Calculated properties

AgAl3As2Se2 [P-4m2, #115]
functional: r2SCAN+SOC
atomic volume: 23.8 Å³/atom